Formula; Space group; Theory; Result
ZnLiNaO₂; C2/m; DFT-HSE06; "cell volume 231.6 Å³; number of atoms in the cell 20"
Hg2Ni3SbO8; P43212; r2SCAN+U; "cell volume 680.4 Å³; number of atoms in the cell 56"
AuLi₇N₂; Cmmm; DFT-r2SCAN; "cell volume 254.8 Å³; number of atoms in the cell 20"
Ga₂MgS₄; R3̄m; r2SCAN+rVV10; "cell volume (hexagonal axes, 21 atoms) 433.4 Å³; volume per atom 20.64 Å³"
SnPbBr₄; P4/nmm; rVV10; "cell volume 374.7 Å³; number of atoms in the cell 12"
Sr₄SeS₃; Cmmm; DFT-PBEsol; "cell volume 439.5 Å³; number of formula units Z 2"
GeSc2S4; Fmmm; PET-OMAD-S (machine-learned potential); "cell volume 543.8 Å³; number of atoms in the cell 28"
PtCo₃Fe₂; P4mm; r2SCAN+rVV10; cell volume (6 atoms) 71.93 Å³
Sn3SeTe2; C2/c; MACE-MPA-0 (machine-learned potential); cell volume (Z = 4) 744.7 Å³
Li2SnN2; P-3m1; TPSS; "cell volume 50.95 Å³; number of formula units Z 1"
InPu₂; P6₃/mmc; DFT-r2SCAN; cell volume (6 atoms) 168.1 Å³
Tl5AgO2S; P4/mmm; MS0; cell volume (Z = 1) 252.9 Å³
MgLa2Y; P4mm; DFT (LDA); cell volume (4 atoms) 117.0 Å³
In₆P₃As₂Sb; Pmm2; GFN1-xTB (tight binding); cell volume (12 atoms) 338.5 Å³
Sn₂Cd₂P₃Sb; C2; DFT-r2SCAN; cell volume (16 atoms) 442.0 Å³
RhCoMoTa; Pmmm; HSE12; "cell volume (4 atoms) 56.02 Å³; volume per atom 14.00 Å³"
Nb₄Cu₁₂Te₁₅S; R3m; HSEsol; "cell volume (hexagonal axes) 2444 Å³; number of formula units Z 3"
Ga₃AlN₄; P3m1; DFT-PBEsol; "cell volume (8 atoms) 89.12 Å³; volume per atom 11.14 Å³"
Cd₄SeTe₂S; Pm; DFT-r2SCAN; "cell volume 248.4 Å³; number of formula units Z 1; volume per atom 31.05 Å³"
SnAg₄La₅; P4/mmm; DFT-r2SCAN; "cell volume 283.7 Å³; number of formula units Z 1"
MoV₃O₆; R3̄; r2SCAN+U; cell volume (hexagonal axes, 60 atoms) 636.6 Å³
CdCl₂; R3̄m; PET-MAD-S 1.6+D3(BJ) (machine-learned potential); "cell volume (hexagonal axes, 9 atoms) 222.1 Å³; volume per atom 24.68 Å³"
AuNaCs₂Cl₆; I4/mmm; SevenNet-0 (machine-learned potential); cell volume (20 atoms) 660.2 Å³
Na₃SbS₃; R3c; PET-OMat-S+D3(BJ) (machine-learned potential); "cell volume (hexagonal axes, 42 atoms) 911.8 Å³; volume per atom 21.71 Å³"
InAuCu; Imma; PET-OMat-S (machine-learned potential); cell volume (12 atoms) 236.3 Å³
Pt₃Sr₂Si; Pmm2; DFT-r2SCAN; "cell volume 140.4 Å³; number of formula units Z 1"
hcp La; -; DFT-r2SCAN; cell volume (2 atoms) 75.97 Å³
Sn₂InAu₃; P4mm; r2SCAN+rVV10; "cell volume 130.2 Å³; number of atoms in the cell 6; volume per atom 21.71 Å³"
YB; Cmcm; DFT (LDA); cell volume (Z = 4) 137.6 Å³
fluorite-type BaF₂; -; RPBE; "cell volume 255.2 Å³; number of formula units Z 4"
CoIrGe₂Si₂; R3̄m; DFT-r2SCAN; cell volume (hexagonal axes, Z = 3) 267.3 Å³
Al₆P₅As; C2; r2SCAN+D3(BJ)-ATM; cell volume (Z = 2) 497.1 Å³